Simulation summary

| Compound | Space group | Theory | Result |
|---|---|---|---|
| CrVTe4 | Pnma | optB88-vdW | unit cell volume 612.7 Å³; number of atoms in the cell 24; volume per atom 25.53 Å³ |
| Cd5S4Se | Cm | HSE | unit cell volume (20 atoms) 523.0 Å³ |
| scandium gold oxide (ScAuO2) | R-3m | GGA-PBEsol | unit cell volume (hexagonal axes, 12 atoms) 163.2 Å³ |
| intermetallic RuPt4Zn | P4/mmm | SOGGA11 | unit cell volume (6 atoms) 88.30 Å³ |
| niobium iridium silicide (NbIrSi) | Pnma | PET-OMat-S (machine-learned potential) | unit cell volume 180.9 Å³; number of atoms in the cell 12; volume per atom 15.07 Å³ |
| lanthanum zinc antimonide (La4Zn3Sb8) | P-42m | r2SCAN+rVV10 | unit cell volume 409.3 Å³; number of formula units Z 1; volume per atom 27.29 Å³ |
| Al2CO | R-3m | r²SCAN | unit cell volume (hexagonal axes) 237.6 Å³; number of formula units Z 6 |
| α-Ti | P63/mmc | CHGNet 0.3.0 (machine-learned potential) | unit cell volume 34.87 Å³; number of atoms in the cell 2; volume per atom 17.44 Å³ |
| intermetallic MgTaIr2 | I4/mmm | r²SCAN | unit cell volume (8 atoms) 123.1 Å³ |
| K2IBr | P4/mmm | r²SCAN | unit cell volume 161.2 Å³; number of atoms in the cell 4 |
| GaAsO3 | R3m | DFT-LDA | unit cell volume (hexagonal axes, Z = 3) 179.2 Å³ |
| intermetallic MnNi2Cu | P4/mmm | r²SCAN | unit cell volume 45.72 Å³; number of formula units Z 1; volume per atom 11.43 Å³ |